Computed values

With r²SCAN+U, we obtain for orthorhombic CrLuO3 (at 300 K) a median free path (heat carriers) of 81 nm, a median speed (heat carriers) of 3.0 km/s and a median lifetime (heat carriers) of 24 ps.
With r2SCAN, we obtain for VTi3C2Sb2 (P3m1, trigonal) an electrons per atom (filled shells, Ti 3d) of 2.9, a band centre from the Fermi level (filled shells, Ti 3d) of -2.64 eV, an electrons per atom (filled shells, V 3d) of 3.9, a band centre from the Fermi level (filled shells, V 3d) of -2.37 eV, an electrons per atom (filled shells, C 2p) of 3.4 and a band centre from the Fermi level (filled shells, C 2p) of -3.78 eV.